Simulation summary

According to r²SCAN, Ca6Al2Sb in Immm has a Drude plasma frequency of 1.79 eV, a Fermi velocity vF (rms) of 2.57 ×10⁵ m/s, an electrical resistivity times electron MFP of 44.3 ×10⁻¹⁶ Ω m², a ħω_p,min of 1.42 eV, a Drude plasma energy (maximum over directions) of 2.13 eV and a resistivity–mean free path product along the best axis of 35.7 ×10⁻¹⁶ Ω m².

According to r²SCAN, SrIn in Fdd2 has a compression modulus of 30 GPa.

At the PBEsol level, the (010) surface of β-boric oxide in Cmc21 (4.6 Å film) shows a surface electron affinity of 1.55 eV.

At the r²SCAN level, Pd5BH4 in R-3m shows a G-modulus of 25 GPa and a Young's modulus of 72 GPa.